First-principles data

Formula & Symmetry & Functional & Cohesive energy with SOC [eV/atom] \\
\hline
orthorhombic CaNiIr & Imma & r2SCAN & 4.74 \\
cubic Rb$_{2}$PtH$_{6}$ & Fm$\bar{3}$m & r2SCAN & 2.77 \\
cubic Na$_{8}$HfP$_{4}$ & Fd$\bar{3}$m & r2SCAN & 2.83 \\
M-yttrium orthotantalate & - & r2SCAN & 7.38 \\
rhombohedral MgZn$_{2}$IrO$_{6}$ & R3 & r2SCAN & 4.32 \\
monoclinic Rb$_{2}$WO$_{2}$F$_{4}$ & C2/m & r2SCAN & 4.78 \\
triclinic CaWON$_{2}$ & P1 & r2SCAN & 5.93 \\
TaVO5 & Pnma & r2SCAN & 6.60 \\